{"compound": "triclinic VZn2BiO6", "space_group": "No. 2", "system": "point defect Vac_{V}", "method": "r2SCAN with HSE06 band edges", "acceptor level (0/−1) above Ev [eV]": 1.96, "acceptor level (0/−1) below Ec [eV]": 2.09, "double acceptor level (−1/−2) above Ev [eV]": 1.96, "double acceptor level (−1/−2) below Ec [eV]": 2.08}
{"compound": "orthorhombic Sn3CdCs2Se8", "space_group": "No. 19", "system": "point defect Ba_{Cs}, at (0.24, 0.18, 0.16), Wyckoff 4a", "method": "hybrid DFT (HSE06)", "remark": "further charges may be stable", "donor level (+1/0) above Ev [eV]": 1.98, "donor level (+1/0) below Ec [eV]": 0.04}
{"compound": "alpha-quartz SiO2", "system": "(V_{O}–V_{O}) defect complex", "method": "DFT (r2SCAN)", "remark": "v_O–v_O(+4) may not be converged; v_O–v_O(+2) may not be converged", "transition level (+4/+2) above Ev [eV]": 1.43}
{"compound": "triclinic Ta2Bi4O11", "space_group": "No. 2", "system": "point defect Ta_{Bi}, Wyck. 2i, x/a = 0.25, y/b = 0.87, z/c = 0.02", "method": "hybrid DFT (HSE06)", "remark": "further charges may be stable", "transition level (+2/0) above Ev [eV]": 3.16, "transition level (+2/0) below Ec [eV]": 0.90}
{"compound": "Cu2GaAlSe2S2", "space_group": "C2", "system": "Ga vacancy", "method": "hybrid DFT (HSE06)", "acceptor level (0/−1) above Ev [eV]": 0.11, "acceptor level (0/−1) below Ec [eV]": 2.06}
{"compound": "CuIn3P2Te2", "space_group": "P-4m2", "system": "F on Te's site", "method": "hybrid DFT (HSE06)", "donor level (+1/0) above Ev [eV]": 0.80, "donor level (+1/0) below Ec [eV]": 0.00}
{"compound": "monoclinic Sn2CdCaSe4", "space_group": "No. 10", "system": "point defect In_{Sn}, 1f position, fractional coordinates 0, 0.5, 0.5", "method": "r2SCAN+rVV10 with HSE06 band edges", "remark": "further charges may be stable", "transition level (+1/−1) above Ev [eV]": 0.26, "transition level (+1/−1) below Ec [eV]": 0.02}
{"compound": "La3CuSnSe7", "space_group": "P63", "system": "Er on La's site", "method": "r2SCAN+rVV10 with HSE06 band edges", "remark": "further charges may be stable; 4f levels left out", "donor level (+1/0) above Ev [eV]": 0.05, "donor level (+1/0) below Ec [eV]": 2.13}
{"compound": "triclinic AlK3P2", "space_group": "No. 2", "system": "point defect Si_{Al}, Wyck. 2i, x/a = 0.34, y/b = 0.61, z/c = 0.99", "method": "r2SCAN+rVV10 with HSE06 band edges", "remark": "further charges may be stable", "donor level (+1/0) above Ev [eV]": 1.27, "donor level (+1/0) below Ec [eV]": 0.13}
{"compound": "orthorhombic In2CaS4", "space_group": "No. 66", "system": "point defect Li_{Ca}", "method": "DD-RSH-CAM", "remark": "further charges may be stable", "acceptor level (0/−1) above Ev [eV]": 0.56, "acceptor level (0/−1) below Ec [eV]": 3.03}
{"compound": "monoclinic TiZr4Pb5O15", "space_group": "No. 8", "system": "point defect Tl_{Pb}, at (-0.0, 0, 0.8), Wyckoff 2a", "method": "r2SCAN with HSE06 band edges", "remark": "further charges may be stable", "transition level (+1/−1) above Ev [eV]": 0.74, "transition level (+1/−1) below Ec [eV]": 3.25}
{"compound": "rhombohedral TiSrO3", "space_group": "No. 167", "system": "point defect Ti_{Sr}", "method": "DD-RSH-CAM", "remark": "further charges may be stable; By its imaginary polar vibration the perfect crystal would distort at 0 K, and these numbers are for the undistorted form", "double donor level (+2/+1) above Ev [eV]": 2.65}